Calculated properties

crystal, symmetry, theory, result
La4BiSbN, Cmcm, r2SCAN+rVV10, states at the Fermi level per eV per atom of its element (La 5d) 0.64; states at the Fermi level per eV per atom of its element (La 4f) 0.070; states at the Fermi level per eV per atom of its element (Bi 6s) 0.005; states at the Fermi level per eV per atom of its element (Bi 6p) 0.053; states at the Fermi level per eV per atom of its element (Sb 5s) 0.007; states at the Fermi level per eV per atom of its element (Sb 5p) 0.055
V4Cr2Ga, R-3m, r2SCAN, states at the Fermi level per eV per atom of its element (V 3d) 1.34; states at the Fermi level per eV per atom of its element (Cr 3d) 0.79; states at the Fermi level per eV per atom of its element (Ga 4s) 0.090; states at the Fermi level per eV per atom of its element (Ga 4p) 0.43
SrMgZn2Ga2, P-3m1, r2SCAN, states at the Fermi level per eV per atom of its element (Sr 4d) 0.54; states at the Fermi level per eV per atom of its element (Zn 3d) 0.011; states at the Fermi level per eV per atom of its element (Ga 4s) 0.019; states at the Fermi level per eV per atom of its element (Ga 4p) 0.49
Th2Ni4ZnSi3, P-4m2, r2SCAN, states at the Fermi level per eV per atom of its element (Th 6d) 0.75; states at the Fermi level per eV per atom of its element (Th 5f) 0.19; states at the Fermi level per eV per atom of its element (Ni 3d) 0.57; states at the Fermi level per eV per atom of its element (Zn 3d) 0.018; states at the Fermi level per eV per atom of its element (Si 3p) 0.44
LaSc2Au4Al, R-3m, r2SCAN, states at the Fermi level per eV per atom of its element (La 5d) 1.13; states at the Fermi level per eV per atom of its element (La 4f) 0.083; states at the Fermi level per eV per atom of its element (Sc 3d) 0.51; states at the Fermi level per eV per atom of its element (Au 5d) 0.075; states at the Fermi level per eV per atom of its element (Al 3p) 0.28
Ta3NbOs2, Cmmm, r2SCAN, states at the Fermi level per eV per atom of its element (Ta 5d) 0.25; states at the Fermi level per eV per atom of its element (Nb 4d) 0.36; states at the Fermi level per eV per atom of its element (Os 5d) 0.17
CaLa2In3Te6, C2/m, r2SCAN+rVV10, states at the Fermi level per eV per atom of its element (Te 5p) 0.32
La4IrPt, C2/c, r2SCAN, states at the Fermi level per eV per atom of its element (La 5d) 1.09; states at the Fermi level per eV per atom of its element (La 4f) 0.097; states at the Fermi level per eV per atom of its element (Ir 5d) 0.20; states at the Fermi level per eV per atom of its element (Pt 5d) 0.11
La2Ir3CuSi4, P-4m2, r2SCAN, states at the Fermi level per eV per atom of its element (La 5d) 0.66; states at the Fermi level per eV per atom of its element (La 4f) 0.083; states at the Fermi level per eV per atom of its element (Ir 5d) 0.50; states at the Fermi level per eV per atom of its element (Cu 3d) 0.12; states at the Fermi level per eV per atom of its element (Si 3p) 0.40
Y10B2Br15, P-1, r2SCAN+rVV10, states at the Fermi level per eV per atom of its element (Y 4d) 0.76; states at the Fermi level per eV per atom of its element (B 2p) 0.021; states at the Fermi level per eV per atom of its element (Br 4p) 0.029
Ca8Ir2Pt, Cm, r2SCAN, states at the Fermi level per eV per atom of its element (Ca 3d) 0.43; states at the Fermi level per eV per atom of its element (Ir 5d) 0.24; states at the Fermi level per eV per atom of its element (Pt 5d) 0.12
LaNi5Ge3, Cmcm, r2SCAN, states at the Fermi level per eV per atom of its element (La 5d) 0.52; states at the Fermi level per eV per atom of its element (La 4f) 0.072; states at the Fermi level per eV per atom of its element (Ni 3d) 0.57; states at the Fermi level per eV per atom of its element (Ge 4s) 0.031; states at the Fermi level per eV per atom of its element (Ge 4p) 0.35
Hf2Zn2Ga, Cmmm, r2SCAN, states at the Fermi level per eV per atom of its element (Hf 5d) 0.73; states at the Fermi level per eV per atom of its element (Zn 3d) 0.018; states at the Fermi level per eV per atom of its element (Ga 4s) 0.009; states at the Fermi level per eV per atom of its element (Ga 4p) 0.16
La8RuGa2, C2/m, r2SCAN, states at the Fermi level per eV per atom of its element (La 5d) 0.74; states at the Fermi level per eV per atom of its element (La 4f) 0.093; states at the Fermi level per eV per atom of its element (Ru 4d) 0.41; states at the Fermi level per eV per atom of its element (Ga 4s) 0.015; states at the Fermi level per eV per atom of its element (Ga 4p) 0.16
CaMg5Ag2, Immm, r2SCAN, states at the Fermi level per eV per atom of its element (Ca 3d) 0.64; states at the Fermi level per eV per atom of its element (Ag 4d) 0.025
Rb5Au2Te, I4/mcm, r2SCAN, states at the Fermi level per eV per atom of its element (Au 5d) 0.012; states at the Fermi level per eV per atom of its element (Te 5s) 0.070; states at the Fermi level per eV per atom of its element (Te 5p) 0.28
CoRhAs, F-43m, r2SCAN, states at the Fermi level per eV per atom of its element (Co 3d) 0.60; states at the Fermi level per eV per atom of its element (Rh 4d) 0.30; states at the Fermi level per eV per atom of its element (As 4s) 0.028; states at the Fermi level per eV per atom of its element (As 4p) 0.17
RuPdZnAl, F-43m, r2SCAN, states at the Fermi level per eV per atom of its element (Ru 4d) 0.77; states at the Fermi level per eV per atom of its element (Pd 4d) 0.16; states at the Fermi level per eV per atom of its element (Zn 3d) 0.016; states at the Fermi level per eV per atom of its element (Al 3p) 0.14
Zr4RhCu, P4/mmm, r2SCAN, states at the Fermi level per eV per atom of its element (Zr 4d) 0.55; states at the Fermi level per eV per atom of its element (Rh 4d) 0.62; states at the Fermi level per eV per atom of its element (Cu 3d) 0.099
Gd2TeI2, R-3m, r2SCAN+rVV10, states at the Fermi level per eV per atom of its element (Gd 5d) 0.61; states at the Fermi level per eV per atom of its element (Gd 4f) 0.11; states at the Fermi level per eV per atom of its element (Te 5s) 0.001; states at the Fermi level per eV per atom of its element (Te 5p) 0.029; states at the Fermi level per eV per atom of its element (I 5p) 0.031
La2Ag3InGa4, P-4m2, r2SCAN, states at the Fermi level per eV per atom of its element (La 5d) 0.72; states at the Fermi level per eV per atom of its element (La 4f) 0.089; states at the Fermi level per eV per atom of its element (Ag 4d) 0.071; states at the Fermi level per eV per atom of its element (In 5s) 0.025; states at the Fermi level per eV per atom of its element (In 5p) 0.17; states at the Fermi level per eV per atom of its element (Ga 4s) 0.035
BaMg2PdZn, P4/mmm, r2SCAN, states at the Fermi level per eV per atom of its element (Ba 5d) 1.36; states at the Fermi level per eV per atom of its element (Pd 4d) 0.11; states at the Fermi level per eV per atom of its element (Zn 3d) 0.005
RhPt3Zn4, P4/mmm, r2SCAN, states at the Fermi level per eV per atom of its element (Rh 4d) 0.20; states at the Fermi level per eV per atom of its element (Pt 5d) 0.16; states at the Fermi level per eV per atom of its element (Zn 3d) 0.007
NbPdAs2, Pnma, r2SCAN, states at the Fermi level per eV per atom of its element (Nb 4d) 0.50; states at the Fermi level per eV per atom of its element (Pd 4d) 0.18; states at the Fermi level per eV per atom of its element (As 4s) 0.022; states at the Fermi level per eV per atom of its element (As 4p) 0.17